r²SCAN+rVV10 run on tetragonal Ti₅Se₄(110) deposited on α-BaCu₂Se₂(100) (remark: this method failed a lab check: work of separation) finished: W_sep = 1.16 J/m2
r²SCAN+rVV10 run on tetragonal WSi₂(001) deposited on orthorhombic Pb₂OClF(010) (remark: this method failed a lab check: work of separation) finished: W_sep = 0.583 J/m2
r²SCAN+rVV10 run on Fm-3m CaF2(110) on I4/mmm Sr2TiO4(001), fit 2 finished: W_sep = 0.624 J/m2, shortest distance across the interface = 2.37 angstrom, interface dipole = 0.771 eV
r²SCAN+rVV10 run on monoclinic NbSb₂(001) deposited on inverse perovskite Ti₃InN(110) finished: W_sep = 3.53 J/m2, shortest distance across the interface = 2.43 angstrom, work function of NbSb₂ minus that of Ti₃InN = 0.264 eV
r²SCAN+rVV10 run on trigonal CaMg₂As₂(101̄1) deposited on tetragonal CdSiAs₂(110) finished: W_sep = 0.47 J/m2, shortest distance across the interface = 2.51 angstrom, interface dipole = -1.26 eV
r²SCAN+rVV10 run on hexagonal Co(101̄0) deposited on MgCu2-type YPt₂(100) finished: W_sep = 3.36 J/m2, shortest distance across the interface = 2.41 angstrom, work function of Co minus that of YPt₂ = 0.426 eV
r²SCAN+rVV10 run on bilayer Na2Sn(OH)6 finished: work of separation W_sep = 0.425 J/m2, interlayer shear stiffness = 99.2 GPa/nm, interlayer gap measured between outermost atom centers = 0.736 angstrom
r²SCAN+rVV10 run on cubic Rb₂S(110) deposited on rhombohedral SrCN₂(011̄2) finished: W_sep = 0.61 J/m2, shortest distance across the interface = 2.89 angstrom, interface dipole = -0.54 eV
r²SCAN+rVV10 run on F-43m AlAs(110) on Fdd2 PtF4(110) finished: W_sep = 2.75 J/m2, shortest distance across the interface = 1.66 angstrom, interface dipole = -2.69 eV
r²SCAN+rVV10 run on face-centered cubic Al(100) deposited on orthorhombic Ru₄Si₃(001) finished: W_sep = 3.26 J/m2, shortest distance across the interface = 2.40 angstrom, work function of Al minus that of Ru₄Si₃ = -0.321 eV
r²SCAN+rVV10 run on orthorhombic Sb₂S₃(100) deposited on orthorhombic CdP₂(100) finished: W_sep = 0.35 J/m2, shortest distance across the interface = 2.82 angstrom, interface dipole = -0.03 eV
r²SCAN+rVV10 run on distorted antiperovskite Ca₃AsN(100) deposited on cubic Ca₃BiN(110) finished: W_sep = 2.08 J/m2, shortest distance across the interface = 2.41 angstrom, interface dipole = -0.190 eV